Computed values

Task: estimate the DFT (r2SCAN) result for MoWO₆ (Amm2).
Answer: theoretical VBM–CBM gap 1.9 eV

Q: What does DFT (r2SCAN) give for LuP₃O₉ (Cc) (remark: signs depend on the cell's orientation)?
A: The piezoelectric coefficient d11 is -0.6 pC/N, the piezoelectric coefficient d12 is -2.0 pC/N, the piezoelectric coefficient d13 is -1.0 pC/N, the piezoelectric coefficient d15 is -1.3 pC/N, the piezoelectric coefficient d24 is 4.1 pC/N and the piezoelectric coefficient d26 is 1.2 pC/N.

Q: What does r2SCAN and HSE06 give for LaAu₂S₄O₁₆ (C2/m)?
A: The frequency of the strongest IR mode is 1120 cm-1, the IR intensity of the most intense mode is 4347 km/mol, the total infrared intensity is 18310 km/mol and the highest longitudinal-optic (LO) polar mode frequency is 1277 cm-1.

Task: estimate the DFT (r2SCAN) result for PtY₂ (Pnma).
Answer: ε1 at 633 nm 0.93 and dielectric loss factor ε″ at 633 nm wavelength 19

Q: What does r2SCAN+rVV10 give for VO2F (Pnma)?
A: The Pugh's ratio B/G is 1.21, the speed of sound (longitudinal) is 4.68 km/s, the shear sound velocity is 2.93 km/s, the average elastic wave velocity vm is 3.23 km/s, the Debye temperature is 423 K and the κ_min is 1.1 W m-1 K-1.

Task: estimate the PBEsol+DMFT at 600 K with a fixed double counting result for Fe₃VTi₂ (P6₃/mmc) (double counting: fixed, bands: pbesol, kelvin: 600).
Answer: proportion of states on the magnetic ions at the poorer edge of the DMFT band gap, defined as 0 if the gap is absent or set by a broad band 0.00 %

Q: What does DFT (r2SCAN) give for Ta₂C (P3̄1m)?
A: The electric field gradient (EFG) Vzz at tantalum nuclei is -24.0 ×10²¹ V/m², the EFG asymmetry parameter η at the Ta site is 0.76, the absolute value of the nuclear quadrupole coupling constant of tantalum is 1837 MHz and the Ta NQR frequency ν_NQR (highest line) is 369 MHz.

Task: estimate the rVV10 result for Ge₂H₆O₂S (Cmcm) (-2.25% uniaxial strain along [010], other dimensions held) (remark: doubtful).
Answer: directionally averaged hole effective mass (harmonic mean) 1.152 m_0

Q: What does r2SCAN+rVV10 give for SnRuBaP (P4/nmm)?
A: The D(EF) with spin-orbit interaction is 0.34 per eV per atom.

Task: estimate the DFT (r2SCAN) result for TiBaO₃ (C2/m).
Answer: mean Bader effective charge QB of Ba 1.61 e, mean Bader effective charge QB of Ti 2.24 e and mean Bader effective charge QB of O -1.28 e

Task: estimate the r2SCAN+rVV10 result for a W₅Si₃(110)/SrV₂O₆(001) stack.
Answer: minimum interfacial distance 1.74 Å and interface dipole 0.00 eV

Task: estimate the DFT (r2SCAN) result for PtMn₄Nb (F4̄3m).
Answer: Bader volume averaged over Nb sites 14.6 Å^3, Bader volume averaged over Mn sites 11.9 Å^3 and Bader volume averaged over Pt sites 21.1 Å^3

Q: What does DFT (r2SCAN) give for Sr₃BaNa₈ (P3m1)?
A: The number of electrons in occupied 5p states per Ba atom is 6.0 and the centroid of the occupied Ba 5p PDOS (EF = 0) is -15.00 eV.

Q: What does DD-RSH-CAM give for Sb on Ge's site in MgGeAs2 (I-42d)?
A: The charge-state transition level (+1/0) referenced to the VBM is 1.49 eV and the charge-state transition level (+1/0) under the CBM is 0.24 eV.

Task: estimate the DFT (r2SCAN) result for AlPt₂Y (P6₃/mmc).
Answer: ρλ product along the least favorable axis 14.1 ×10⁻¹⁶ Ω m²

Task: estimate the r2SCAN+rVV10 result for PdRbPSe₄ (I4/mcm).
Answer: number of electrons in occupied 4p states per Rb atom 6.0, centre of gravity of the occupied Rb 4p states with respect to the top of the valence band -10.45 eV, number of electrons in occupied 4d states per Pd atom 9.0, centre of gravity of the occupied Pd 4d states with respect to the top of the valence band -2.07 eV, number of electrons in occupied 3p states per P atom 2.9 and number of electrons in occupied 4p states per Se atom 4.5

Task: estimate the DFT (r2SCAN) result for La₃Rh₂C₂N₃ (I4/mmm).
Answer: V/N 15 Å3/atom

Task: estimate the DFT (PBEsol) result for YZr2Pt2Rh (I4mm) (remark: doubtful: the cell and its end members may not have kept one structure).
Answer: mixing enthalpy with respect to P4/mmm YZr₂Rh₃ and P4/mmm YZr₂Pt₃ 0.084 meV/atom

Q: What does N12 give for PtTe₅ (P2/m)?
A: The DOS near EF (about ±0.4 eV) is 0.335 states/eV per atom.

Task: estimate the DFT (r2SCAN) result for ZrSrTeO₆ (P312).
Answer: V/N 15 Å3/atom

Q: What does DFT (r2SCAN) give for Mg₂La₁₃ (P1̄)?
A: The V/N is 36 Å3/atom.

Task: estimate the rVV10 result for AuCuS₄Cl₂ (C2).
Answer: V/N 24 Å3/atom

Task: estimate the DFT (r2SCAN) result for TlRhLa (P6̄2m).
Answer: ε2 at 0.5 eV excluding the intraband (Drude) term 90, ε2 at 0.75 eV excluding the intraband (Drude) term 51, ε2 at 1 eV excluding the intraband (Drude) term 26, ε2 at 1.25 eV excluding the intraband (Drude) term 25, ε2 at 1.5 eV excluding the intraband (Drude) term 18 and ε2 at 2 eV excluding the intraband (Drude) term 20

Q: What does DFT (r2SCAN) give for IrAgO₄ (P1̄)?
A: The number of electrons in occupied 4d states per Ag atom is 9.4, the centroid of the occupied Ag 4d PDOS (EF = 0) is -3.20 eV, the number of electrons in occupied 5d states per Ir atom is 6.1, the centroid of the occupied Ir 5d PDOS (EF = 0) is -5.22 eV, the number of electrons in occupied 2p states per O atom is 4.8 and the centroid of the occupied O 2p PDOS (EF = 0) is -4.08 eV.

Q: What does PET-OMat-S+D3(BJ) (machine-learned potential) give for Cu2ZnGeTe4 (I-42m)?
A: The formation energy from the elements is -0.1 eV atom⁻¹.

Task: estimate the TM result for Al₂U (Fd3̄m).
Answer: V/N 18 Å3/atom

Task: estimate the r2SCAN+rVV10 result for BiRb₆Sb (P6̄m2).
Answer: ΔE_hull 4 meV/atom, cohesive energy (E_coh) 1.79 eV atom⁻¹, density 3.57 g/cm3 and formation energy with SOC -0.493 eV atom⁻¹

Q: What does DFT (r2SCAN) give for an In₃₂PtSb₃₁(511) slab (Cm)?
A: The hydrogen adsorption energy calculated with the r²SCAN functional is -0.60 eV.

Q: What does DFT (r2SCAN) give for Nb₃Ti₂Si₄ (P2₁/c)?
A: The theoretical VBM–CBM gap is 0.0 eV.

Q: What does DFT (r2SCAN) give for Ag₃Sr₂Ba (P4/mmm)?
A: The Bader volume averaged over Ba sites is 30.0 Å^3, the Bader volume averaged over Sr sites is 21.5 Å^3 and the Bader volume averaged over Ag sites is 37.7 Å^3.

Q: What does DFT (PBEsol) give for Co₄MoTa (F4̄3m) (on the lattice of HfMoCo4)?
A: The net magnetic moment μ is 0.2 μ_B/atom.

Q: What does DFT (r2SCAN) give for AgCsSiC (Ama2)?
A: The mean high-frequency relative permittivity is 4.475 and the directionally averaged long-wavelength refractive index is 2.115.